Simulation summary

Q: What does r2SCAN+rVV10 give for C6H12CuN6O10 [P-1]?
A: The energy above the convex hull is 312 meV atom⁻¹, the E_coh is 4.40 eV per atom and the density ρ is 2.09 g/cc.

Q: What does r2SCAN+rVV10 with HSE06 band edges give for Hg on Cd's site in HgCd2SeS2 [Cmc21] (in the growth that favours it most)?
A: The formation energy (charge +2, Fermi level at VBM) is 0.53 eV and the formation energy (charge 0, Fermi level at VBM) is 0.05 eV.

Q: What does r2SCAN give for K₅Hg₃F₁₂ [P6̄2m, no. 189]?
A: The saturation magnetization is 0.033 T and the spin polarization at the Fermi level is -100 %.

Task: estimate the r2SCAN result for CaAu₈Al₂ [C2/m, no. 12].
Answer: density of electronic states at ε_F 0.26 per eV per atom

Task: estimate the r2SCAN result for AlInAsBi [Pmm2, no. 25].
Answer: cell volume per atom 30.1 Å³ per atom

Task: estimate the r2SCAN+rVV10 shifted to the HSE06 gap result for CH3N5OZn [Pbcm].
Answer: refractive index in the long-wavelength limit 1.73, electronic dielectric constant 3.00, refractive index n (λ = 589 nm) 1.76, optical birefringence (λ → ∞) 0.274, refractive-index anisotropy at 589 nm 0.295 and reciprocal dispersive power 39

Task: estimate the r2SCAN result for KSrAsO4 [P212121].
Answer: Bader partial charge averaged over K sites 0.85 e, Bader partial charge averaged over Sr sites 1.68 e, Bader partial charge averaged over As sites 2.76 e and Bader partial charge averaged over O sites -1.32 e

Task: estimate the HSE06 result for K3Li2HgF9 [P-3m1].
Answer: calculated E_g (direct) 1.28 eV and calculated band gap with SOC 1.22 eV